First-principles data

- Nd4GeSe3 (I4/mmm), (100) surface: RPBE (remark: on (100), next to Ge and Nd) activation barrier Ea for N2(ads) dissociation calculated with the RPBE functional 2.45 eV, dissociative adsorption barrier of gas-phase N2 (RPBE) 2.26 eV, E_ads(dissociated N2, adjacent fragments, RPBE) -0.17 eV, DFT-RPBE transition state energy for dissociative chemisorption of N2 2.263 eV